Simulation summary

Zr4PdPt [P4/mcc, #124] | r2SCAN | electric field gradient Vzz at Zr 7.11 ×10²¹ V/m² | EFG asymmetry parameter η at the Zr site 0.96 | absolute value of the nuclear quadrupole coupling constant of zirconium 30.3 MHz | highest pure quadrupole resonance frequency of zirconium 8.06 MHz | electric field gradient Vzz at Pd -5.63 ×10²¹ V/m² | EFG asymmetry parameter η at the Pd site 0.00